Calculated properties

## Ba2Ga5Ge3 (barium gallium germanide) (space group Ibam, orthorhombic)
r2SCAN meta-GGA results
λ_dip (reflectance): 650 nm
minimum reflectance of the dip: 51 %

## LaPdTl intermetallic (space group P-62m, hexagonal)
r2SCAN meta-GGA results
λ_dip (reflectance): 440 nm
minimum reflectance of the dip: 42 %

## BaGa4Al3 (space group P4/mmm)
r2SCAN meta-GGA results
λ_dip (reflectance): 650 nm
minimum reflectance of the dip: 64 %

## dhcp Gd (space group P63/mmc)
r2SCAN meta-GGA results
λ_dip (reflectance): 460 nm
minimum reflectance of the dip: 47 %